Computed values

Formula & Symmetry & Theory & Remark & Result \\
\hline
trigonal Cs$_{4}$Tl$_{3}$InI$_{8}$ & P$\bar{3}$m1 & PET-OMAD-S (machine-learned potential) & - & unit cell volume 754.9 Å³; number of formula units Z 1; volume per atom 47.18 Å³ \\
RbMgAsI6 & P312 & r²SCAN+rVV10 & - & volume of the unit cell 379.5 Å³; number of formula units Z 1 \\
Ag7Cu2 & C2/m & PET-MAD-S 1.6 (machine-learned potential) & - & volume of the unit cell (Z = 2) 289.3 Å³ \\
PdAgAu2 & Fm-3m & r²SCAN & - & unit cell volume 269.8 Å³; number of formula units Z 4 \\
TiO2 & P42/nmc & GGA-PBEsol & - & volume of the unit cell (6 atoms) 58.01 Å³ \\
tetragonal VTaCoSi$_{2}$ & I$\bar{4}$m2 & r²SCAN & doubtful & cell volume V 153.1 Å³; number of formula units Z 2 \\
tetragonal CoPd$_{3}$Zn$_{4}$ & P4/mmm & SOGGA & - & unit cell volume 103.6 Å³; number of formula units Z 1; volume per atom 12.96 Å³ \\
Ni & - & SCAN & - & volume of the conventional unit cell (4 atoms) 41.34 Å³ \\